First-principles data

With r2SCAN meta-GGA, we obtain for WRe (Pm-3m, #221) (remark: doubtful) a mean Fermi velocity ⟨v_F⟩ of 6.437 10⁵ m/s.
With r2SCAN+rVV10, we obtain for Mg7Si3O13 (P-43n, #218) a theoretical density of 2.67 g/cm3, a formation energy ΔE_cp relative to the most competing phases of 132 meV/atom and a cohesive energy E_c of 5.78 eV per atom.
With r2SCAN+rVV10, we obtain for Cs2PtI2Cl4 (I4/mmm, #139) a magnetization M of 0.00 μB per atom.
Calculations on BaTeO3 (R3c) with r2SCAN+rVV10 yield a theoretical density of 6.02 g/cm3 and a cohesive energy E_c of 4.77 eV per atom.
Calculations on Ga2AlAs3 (P3m1, #156) with GGA-PBEsol yield a polycrystalline shear wave velocity of 2.972 km/s and a θ_D from elastic constants of 346.7 K.
With r2SCAN meta-GGA, we obtain for NdVO2N (Pna21) (remark: 4f moments left out) a magnetization M of 0.00 μB per atom.
With r2SCAN+D4, we obtain for ZnWO2Cl4 (Cm, #8) a theoretical density of 3.94 g/cm3 and a formation energy ΔE_cp relative to the most competing phases of 5 meV/atom.
Calculations on Os2MnSb (Fm-3m, #225) with r2SCAN meta-GGA yield a magnetization M of 0.00 μB per atom.